1. Cu2Sb-type Mn₂Sb: RPBE total spin moment per formula unit 1.21 μB
2. Pd₅Cd [C2/m]: r2SCAN (remark: the magnetic order is undecided) total magnetic moment 0.76 μB/formula unit